Simulation summary

Crystal & Symmetry & Theory & Result \\
\hline
Zr$_{6}$Sn$_{2}$O (zirconium tin oxide) & Fm$\bar{3}$m, No. 225 & SG4 & unit cell volume 703.1 Å³; number of formula units Z 4 \\
Nb-Pt compound Nb$_{2}$Pt & P4/nmm, No. 129 & DFT-PBEsol & cell volume V (Z = 2) 100.9 Å³ \\
diamond-cubic Ge & - & GFN1-xTB (tight binding) & unit cell volume (8 atoms) 195.1 Å³ \\
Sc$_{3}$Cu$_{3}$Sb$_{4}$ (scandium copper antimonide) & I$\bar{4}$3d, No. 220 & DFT-r2SCAN & cell volume V 799.6 Å³; number of formula units Z 4 \\